Simulation summary

Q: What does r2SCAN give for orthorhombic strontium lanthanum palladium germanide SrLaPd2Ge4 in Amm2, no. 38?
A: The Sr-site Vzz is 2.08 ×10²¹ V/m², the EFG asymmetry parameter η at the Sr site is 0.43, the absolute value of the nuclear quadrupole coupling constant of strontium is 15.3 MHz, the highest NQR transition frequency for Sr is 2.52 MHz, the La-site Vzz is 4.53 ×10²¹ V/m² and the EFG asymmetry parameter η at the La site is 0.76.

Task: estimate the r2SCAN result for tetragonal Y-Mg-Al compound YMgAl2 in P4/mmm, no. 123.
Answer: reflectance (λ = 450 nm) 63 %, reflectance (λ = 550 nm) 60 %, reflectance (λ = 633 nm) 58 % and reflectance (λ = 650 nm) 58 %

Task: estimate the r²SCAN+rVV10 result for amorphous Al63Hf16Zr16Si5 oxide (remark: a learned potential made the glass).
Answer: high-frequency dielectric constant 3.38 and ε(0) 12.6

Q: What does r2SCAN give for hexagonal rubidium sodium iridium oxide Rb3NaIr2O9 in P63/mmc, no. 194?
A: The magnetic moment is 0.0 μB per atom.

Q: What does r2SCAN give for tetragonal Co-Pd compound CoPd7 in I4/mmm, no. 139?
A: The transport spin polarization Pt is 29 %.

Task: estimate the r²SCAN+rVV10 result for Ibam SiSe2(100) on P42/mnm FeF2(101).
Answer: interface separation energy 0.219 J m-2, shortest distance across the interface 2.82 Å and interfacial dipole -0.669 eV

Task: estimate the r²SCAN with HSE06 band edges result for a missing sulfur atom in cubic zinc aluminum sulfide ZnAl2S4 in Fd-3m, no. 227 (optimal growth conditions for forming the defect) (remark: further charges may be stable).
Answer: energy of defect formation with the Fermi level at the gap centre 1.00 eV

Task: estimate the HSE06 + spin-orbit coupling result for hexagonal titanium sulfide TiS2 in P63mc, no. 186.
Answer: Seebeck tensor component Saa at 600 K without doping 199 μV K⁻¹, Seebeck tensor component Saa at 900 K without doping 117 μV K⁻¹ and undoped thermopower at 600 K with ∇T along c 518 μV K⁻¹